First-principles data

At the r²SCAN level, CuPt2S4 [P2/m, no. 10] shows a hole polaron binding energy (Fröhlich model) of 2 meV and an electron Fröhlich polaron binding energy of 1 meV.
According to r2SCAN+rVV10, C15H14Cl2FNO3 [P-1, no. 2] has an energy separation ΔE to the next valence band of 0.00 eV.
According to optB88-vdW, the point defect Ta(Fe) in iron trigallide [P4_2/mnm, no. 136] (on 1 of 8 sublattice sites) (remark: doubtful: the moment doesn't fit the electron count, so bands are partly filled on this k-mesh) has a net spin magnetization integrated over the cell of 0.631 μB and a maximum spin magnetic moment on a single atom of 0.330 μB.
At the r²SCAN level, Y6Rh5Pt [Cmmm] shows an interband contribution to ε_2 at 3 eV of 9.5 and an interband contribution to ε_2 at 5 eV of 8.7.
At the r2SCAN+rVV10 level, Tl2ReBr2Cl4 [I4/mmm, no. 139] shows an electron density-of-states effective mass of 2.0 m_e, a N_c at 300 K of 7.2e+19 per cm³, a gap to the next-higher conduction band in the same spin channel of 0.03 eV, a hole effective mass of 2.6 m_e, a hole density-of-states effective mass of 3.8 m_e and an effective valence band density of states (300 K) of 1.8e+20 per cm³.
At the r²SCAN level, a random alloy of InxSc1−xTaO4 (x = 0.9) [P2/c, no. 13] shows an average In–O bond length of 2.17 Å and an average Sc–O bond length of 2.13 Å.
At the r²SCAN level, Ba2Ag5Sn3 [Ibam, no. 72] shows a free-carrier plasma frequency of 2.61 eV, a Fermi-surface rms average of v_F of 4.00 ×10⁵ m/s, a product of electrical resistivity ρ and carrier mean free path λ of 31.4 ×10⁻¹⁶ Ω m², a lowest Drude plasma frequency of 2.48 eV, a largest intraband plasma frequency of 2.81 eV and a ρλ product along the best axis of 26.9 ×10⁻¹⁶ Ω m².
According to r2SCAN with HSE06 band edges, the point defect S(i) in 10H-zinc monosulfide has a donor level (+1/0) above E_v of 0.69 eV, a donor level (+1/0) below E_c of 2.69 eV, a transition level (0/-2) above E_v of 3.24 eV and a transition level (0/-2) below E_c of 0.14 eV.
At the mBJ level, K2TlInAu4I8 [P222, no. 16] shows a m_e* of 2.28 m_e.
According to r²SCAN, HfCu4In [F-43m] has a real part of the dielectric function at 633 nm of -17 and an imaginary dielectric function ε_2(633 nm) of 40.
At the HSE06 level, C12H12BiI3N2 [P-1, no. 2] shows a calculated bandgap of 3.30 eV.
According to r²SCAN, ThNi2Sn2 [P4/nmm, no. 129] has a calculated bandgap of 0.00 eV.
At the r2SCAN+rVV10 level, CsTl2HgBr6 [Cm] shows a formation energy per atom of -0.92 eV atom⁻¹.
At the r²SCAN level, the potassium tetrafluoroargentate (100) surface [I4/mcm, no. 140] (2 F termination above KAg) shows a half the trace of the surface stress tensor (tensile positive) of 0.0 N/m.
At the r2SCAN+rVV10 level, TlUSe3 [C2/m] shows an energy above the hull (EAH) of 121 meV/atom, an E_coh per atom of 4.28 eV atom⁻¹, a mass density of 7.27 g/cm³ and a formation energy with SOC of -0.974 eV atom⁻¹.
According to r²SCAN, the point defect V(B)^0 in ScIrCoB2 [I-4m2, no. 119] (supercell of 25 atoms) has an electronic DOS in a window of about ±0.4 eV centered on the Fermi energy of 0.532 states/eV per atom.
At the r²SCAN level, MgMnRu4Ga2 [P4/mmm] shows a logarithmic derivative of the magnetic moment with respect to volume of 1.91 and a bulk modulus of elasticity of 195 GPa.
At the r2SCAN with HSE06 band edges level, Si on Be's site in BeCdSi2P4 [I-4] (in the growth that favours it most) (remark: further charges may be stable) shows a formation energy with the Fermi level at midgap of 0.67 eV.
At the r²SCAN level, the MgIn2GeN4 (110) surface [I-42m, no. 121] shows a surface energy per unit area of 1.71 J/m2.
At the r2SCAN+rVV10 level, a film of monoclinic CuAl (11-2) on rhombohedral PdCoO2 (01-12) shows a work of separation W_sep of 2.49 J/m2, a smallest cross-interface atomic separation of 1.81 Å and a work function difference (CuAl minus PdCoO2) of -0.664 eV.
According to r2SCAN+rVV10 with HSE06 band edges, the point defect Mg(i) in Mg2CdTe3 [Cc, no. 9] (under the most favorable growth conditions for the defect) (remark: further charges may be stable) has a formation energy with the Fermi level at midgap of 1.38 eV.
According to r2SCAN shifted to the HSE06 gap, Na2Li2TcO4 [C2/m, no. 12] has an index of refraction at 589 nm along a principal axis tilted 23° from a of 1.83, a RI at 589 nm (vibration direction 3° from b) of 2.01 and a refractive index (589 nm, 61° from c) of 2.02.
At the r2SCAN+rVV10 level, BiSbF [P-1, no. 2] shows a mass density of 7.77 g/cm³, a formation energy with respect to competing phases of 84 meV/atom, an E_coh per atom of 3.19 eV atom⁻¹ and a D(E_F) of 0.11 per eV per atom.
At the r²SCAN level, Mg4Pt2InGe [P-6m2] shows an unscreened Drude plasma energy of 4.59 eV, a smallest principal value of unscreened ħω_p of 1.29 eV, a lowest plasmon energy of 13.91 eV, a localized surface plasmon resonance quality factor −ε_1/ε_2 at 633 nm of 0.20, a percentage of solar radiation absorbed by an opaque slab of 44 % and a fraction of daylight transmitted by a 10-nm-thick film of 29 %.
At the r²SCAN level, Mg3Au4In4 [Immm, no. 71] shows a number of electrons in occupied 5d states per Au atom of 9.7, an occupied Au 5d band centre relative to E_F of -5.20 eV, a number of electrons in occupied 5s states per In atom of 1.4, an occupied In 5s band centre relative to E_F of -5.56 eV, a number of electrons in occupied 5p states per In atom of 2.4 and an occupied In 5p band centre relative to E_F of -3.64 eV.
According to r2SCAN + spin-orbit coupling, Ba2ZnV2O8 [P2_1/c, no. 14] has a spin splitting ΔE_VB of 0.00 meV, a k-linear spin-splitting coefficient of the valence band of 0.00 eV Å, a spin splitting of the conduction band of 0.00 meV and a conduction band spin splitting parameter α_c of 0.00 eV Å.
At the r²SCAN level, La2Au4Ge3Sb [P-4m2] shows a free-carrier plasma frequency of 3.45 eV, a Fermi-surface rms average of v_F of 4.74 ×10⁵ m/s, a product of electrical resistivity ρ and carrier mean free path λ of 21.5 ×10⁻¹⁶ Ω m², a lowest Drude plasma frequency of 2.75 eV, a largest intraband plasma frequency of 3.75 eV and a ρλ product along the best axis of 18.3 ×10⁻¹⁶ Ω m².
At the AM05 level, CdNi2 [Pnma, no. 62] shows a total magnetic moment per atom of 0.06 μB/atom.
According to r²SCAN, La2NTeF [C2/m, no. 12] (at the lattice parameters of La2NSeF) (remark: doubtful) has a directionally averaged hole effective mass (harmonic mean) of 0.716 m_e.
At the r²SCAN level, Mg3GaN [Pm-3m, no. 221] shows a perceptual lightness L* of 82, a CIELAB a* of 8, a b* coordinate in CIELAB colour space of 30 and a colour coordinate C* (CIELAB) of 31.
At the r2SCAN+U level, Ba3Ni2O6 [I4/mmm, no. 139] shows a shear modulus G of 47.0 GPa, a Young's modulus of 122 GPa, a ν of 0.29, a mass density of 6.22 g/cm³, a bulk modulus of elasticity of 97.2 GPa and an A_U of 0.15.
At the r²SCAN level, Zr2Rh4Zn3 [C2/m, no. 12] shows an interband contribution to ε_2 at 3 eV of 16 and an interband contribution to ε_2 at 5 eV of 11.